According to DFT (r2SCAN), LiTa3B8 (space group P6/mmm) has a width of the photon-energy range with hyperbolic dispersion of 0.41 eV and a mean imaginary dielectric constant ε₂ due to interband transitions at wavelengths of 800 to 2500 nm of 32.
At the DFT (r2SCAN) level, Mg2ZnAl9 (space group P4/mmm) shows a width of the photon-energy range with hyperbolic dispersion of 0.00 eV and a mean imaginary dielectric constant ε₂ due to interband transitions at wavelengths of 800 to 2500 nm of 62.
At the DFT (r2SCAN) level, Y2Pd3AuSi4 (space group P-4m2) shows a width of the photon-energy range with hyperbolic dispersion of 0.00 eV and a mean imaginary dielectric constant ε₂ due to interband transitions at wavelengths of 800 to 2500 nm of 24.
According to DFT (r2SCAN), Ti3Ni12Si (space group P4/mmm) has a width of the photon-energy range with hyperbolic dispersion of 0.00 eV and a mean imaginary dielectric constant ε₂ due to interband transitions at wavelengths of 800 to 2500 nm of 44.